First-principles data

| crystal | symmetry | functional | result |
|---|---|---|---|
| silver palladium platinum sulfide Ag2PdPtS4 | #55 | DFT-r2SCAN | conventional cell volume (16 atoms) 309.3 Å³ |
| baddeleyite-type HfO2 | - | DFT-PBE | unit cell volume (12 atoms) 142.0 Å³ |
| Zr-Au-In compound Zr2AuIn2 | #131 | DFT-r2SCAN | volume of the unit cell 451.4 Å³; number of atoms in the cell 20 |
| calcium tin selenide Ca3SnSe4 | #123 | r2SCAN+rVV10 | volume of the unit cell 209.4 Å³; number of formula units Z 1 |
| Ba-Y compound Ba3Y | #25 | DFT-r2SCAN | cell volume 207.6 Å³; number of atoms in the cell 4 |
| protactinium nickel silicide PaNiSi | #164 | DFT-r2SCAN | unit cell volume (Z = 2) 106.0 Å³ |
| KNaF2 | R-3m | DFT-r2SCAN | cell volume (hexagonal axes) 182.9 Å³; number of atoms in the cell 12 |
| In2AlPSb2 | P3m1 | PBEsol+D3(BJ) | unit cell volume (Z = 1) 170.6 Å³ |